Computed values

Formula	Symmetry	Case	Functional	Average electron effective mass [m0]
Ba2FeNbO6	Fm-3m	-	r²SCAN+U	2.50
CuIrTaO6	P42nm	-	r²SCAN	2.40
CSe2	P42/mnm	applied [110]–[001] shear of +2.25%	rev-vdW-DF2	1.24
CaThI6	C2/m	-	HSE06+D3(BJ)	0.76
SnGe7Te8	R3m	-	r²SCAN+rVV10	0.23
CsAgAc2F8	P2/m	-	r²SCAN	0.74
Ba2NpTaO6	C2/m	-	r²SCAN	0.77
Rb2MgSn	Cmcm	-	r²SCAN	0.29
RbSbOSe	Cc	-	r²SCAN+rVV10	0.78
CsRbPdH4	I-4m2	-	HSE	0.71
NaBa3FeO6	R-3c	-	r²SCAN+U	14.00
Rb6SbO5Cl	F-43m	-	r²SCAN+rVV10	0.47
C6H38B2MgN18	R-3	-	r²SCAN+rVV10	1.50
Tl2TeS8	P-1	-	r²SCAN+rVV10	1.10
C10H10BrNS	P-1	-	r²SCAN+rVV10	16.00
Tl3HoSc2Se6	C2/m	-	r²SCAN+rVV10	1.10